First-principles data

Compound, Space group, Case, Method, Remark, Result
MgHg3Se4, P-43m, interstitial H, r2SCAN+rVV10 with HSE06 band edges, -, (+/0) thermodynamic transition level above the valence band edge 0.76 eV; donor ionization energy (+/0) 0.00 eV
AlFeGa, No. 107, -, PBEsol+DMFT, -, largest long-lived d-shell local moment in the paramagnetic state 0.202 μB; largest instantaneous d-shell moment m_inst 1.629 μB; ratio of the quasiparticle effective mass to the band mass 1.496
HMnO7P2, No. 14, -, r2SCAN+U, -, largest on-site spin moment (sphere-integrated) 3.32 μB; E(best non-AM order) − E(best AM order) -2.8 meV per magnetic atom
AgTi4Se8, F-43m, -, DFT-r2SCAN, -, g(EF) 0.22 per eV per atom
Cs2HHgO, No. 11, -, r2SCAN+rVV10, -, number of 5p electrons per cesium atom in filled states 5.9; Cs 5p-band center vs. EF (occupied states) -10.41 eV; number of 5d electrons per mercury atom in filled states 10; Hg 5d-band center vs. EF (occupied states) -7.83 eV; number of 2p electrons per oxygen atom in filled states 5.2; O 2p-band center vs. EF (occupied states) -4.49 eV
Rb2Ra3Br8, C2/m, -, r2SCAN+rVV10, -, atomic volume 49.0 Å3/atom
HfIr2Si2, No. 129, -, DFT-r2SCAN, -, number of 5d electrons per hafnium atom in filled states 2.9; Hf 5d-band center vs. EF (occupied states) -2.69 eV; number of 5d electrons per iridium atom in filled states 8.1; Ir 5d-band center vs. EF (occupied states) -3.78 eV; number of 3p electrons per silicon atom in filled states 2.8; Si 3p-band center vs. EF (occupied states) -4.69 eV
T′-phase CuNd2O4, -, -, vdW-DF3-opt2, -, formation energy -2.77 eV/atom
Ni2Rh2Zn, No. 12, -, DFT-r2SCAN, -, elastic stiffness constant C11 334 GPa; elastic stiffness constant C12 181 GPa; elastic stiffness constant C13 126 GPa; elastic stiffness constant C22 273 GPa; elastic stiffness constant C23 160 GPa; elastic stiffness constant C33 320 GPa
U2SbTe, P4/mmm, (001) surface, "PET-MAD, on structures that it relaxed and DFT didn't", "on the USb side of (001), next to Sb and U", "energy barrier for dissociating gaseous N2 on the surface from a machine learning force field (MLFF), with structures optimised by the same model 0.87 eV; activation energy for N2* dissociation (ML potential energies and geometries) 2.04 eV; MLIP transition-state energy for N2 dissociation on MLIP-relaxed structures 0.87 eV; machine-learned force field (MLFF) energy of side-by-side N2 dissociation products at MLFF-optimized geometries -0.44 eV"
Fe2Pt3Rh3, No. 47, -, DFT-r2SCAN, -, Fe 3d partial density of states at the Fermi level per eV per Fe atom 0.26; Rh 4d partial density of states at the Fermi level per eV per Rh atom 0.72; Pt 5d partial density of states at the Fermi level per eV per Pt atom 0.44
CaIn4Pt2Y, No. 38, -, DFT-r2SCAN, -, atomic volume 22.3 Å3/atom